Calculated properties

Crystal, Symmetry, Method, Remark, Total spin moment [μB per formula unit]
Zr35Ti36MnAl36, R-3m, DFT-r2SCAN, the magnetic order is undecided, 2.98
TlZrF5, P2_1/c, r2SCAN+rVV10, -, 0.00
Fe5Pt2PdNi2, P4/mmm, SCAN+rVV10, another spin order may be lower, 17.41
Zn2CrFe3O8, R-3m, DFT-r2SCAN, -, 2.00
C15 LaRh2, Fd-3m, r2SCAN+D3, -, 0.00
LaCoPtSi2, P4/nmm, PBEsol+SOC, -, 0.48
TlWOCl4, C2/m, r2SCAN+U+rVV10, -, 0.00
LuAgS2, I4_1md, r2SCAN+rVV10, -, 0.00